Simulation summary

We ran PET-OMAD-S (machine-learned potential) on pyrite-type NiAs2 in Pa-3 (remark: without LO-TO splitting) and found that its ω_max(Γ) is 272 1/cm. We ran r2SCAN+U on Ba4CeMn3O12 in R-3m and found that its maximum local magnetic moment is 2.55 μ_B, its μ_0M is 0.00 T and its FM stabilisation energy against the most favourable competing order is -28 meV per magnetic atom.